* InAl₂Sb₃ (space group Cc, no. 9): r2SCAN+rVV10 specific heat at constant volume at 298 K 0.260 J/g·K